Computed values

Formula; Space group; Theory; Net moment [μB/formula unit]
KAgZnTe2; I-4m2; r²SCAN+rVV10; 0.00